DFT results

| compound | space group | case | functional | remark | E_f [eV] |
|---|---|---|---|---|---|
| Fe5Si2B | I4/mcm | neutral B vacancy, B-rich | r²SCAN | - | 1.3 |
| Fe₄CoNi₃B₄ | Amm2 | Ni_Fe⁰ (next to 4 B, 1 Co, 3 Fe and 7 Ni), 36-atom supercell, referenced to the pure elements | PET-OMat-S (machine-learned potential) | - | 0.0 |
| cubic perovskite SrFeO3 | Pm-3m | neutral O vacancy, O-rich | r2SCAN+U | - | 0.8 |
| PtPdSi | P4/nmm | Pd_Si⁰, 24-atom supercell, referenced to the pure elements | optB88-vdW | doubtful: it includes the strain energy of another functional's geometry | 2.2 |